Calculated properties

Formula & Symmetry & Case & Theory & Remark & Surface energy σ [J/m^2] \\
\hline
hexagonal La-Ni-Zn compound LaNiZn(10-10) slab & No. 189 & outermost layer La, subsurface Ni & r2SCAN & - & 1.24 \\
orthorhombic yttrium rhodium silicide YRh3Si2(1 1 0) slab & No. 74 & outermost layer a half layer of Rh, subsurface Si & r2SCAN & - & 2.14 \\
rhombohedral magnesium chromium titanium sulfide Mg2Cr3TiS8(01-12) slab & No. 166 & - & r2SCAN & may be polar & 0.76 \\
alpha-polonium(3 1 1) slab & - & 7.0 Å thick & LDA & doubtful: it includes the strain energy of another functional's geometry & 0.51 \\
beta-Zr2N2S(10-10) slab & - & outermost layer a half layer of S, subsurface ZrN & r2SCAN & - & 1.27 \\
monoclinic magnesium chloride MgCl6(0 0 1) slab & No. 12 & - & r2SCAN+rVV10 & - & 0.11 \\
Y5Ge3C & P63/mcm & (10-10) surface, ending in Ge over Y & r2SCAN & - & 1.35 \\
orthorhombic ScAu2LuSe2S2(1 1 0) slab & No. 26 & - & r2SCAN & - & 0.48 \\
Rb2SiS3 & C2/m & (110) surface & r2SCAN & - & 0.20 \\
NiSbF & Pmmn & (100) surface, ending in NiSbF over NiSbF & r2SCAN & - & 0.35 \\
tetragonal TeSeO4(1 1 0) slab & No. 84 & - & r2SCAN+rVV10 & - & 0.56 \\
tetragonal samarium copper antimonide SmCuSb2(1 1 3) slab & No. 129 & - & r2SCAN & - & 0.83 \\